Formula  Symmetry  Theory  Formation enthalpy [eV per atom]
KCaYF6  P-6  PET-MAD-S 1.6 (machine-learned potential)  -4.12
tetragonal barium lanthanum zinc sulfide (BaLa2ZnS5)  I4/mcm  PBEsol  -1.93